First-principles data

formula & space group & system & method & remark & result \\
\hline
RbDyS$_{2}$ & R$\bar{3}$m, no. 166 & Fe-on-Dy substitution & r2SCAN+rVV10 with HSE06 band edges & 4f levels left out & ε(1+/2+) − E$_v$ 0.15 eV; E$_c$ − ε(1+/2+) 3.04 eV; ε(0/1+) − E$_v$ 0.37 eV; E$_c$ − ε(0/1+) 2.82 eV; ε(1−/0) − E$_v$ 1.84 eV; E$_c$ − ε(1−/0) 1.36 eV \\
AlAgLa$_2$ & Pmm2 & - & r²SCAN & - & ħω_p 2.98 eV; RMS Fermi velocity 3.35 ×10⁵ m/s; interconnect figure of merit ρλ 20.1 ×10⁻¹⁶ Ω m²; lowest plasma frequency ω$_p$ 2.36 eV; maximum plasma energy ħω_p 3.63 eV; ρλ product along the best axis 14.9 ×10⁻¹⁶ Ω m² \\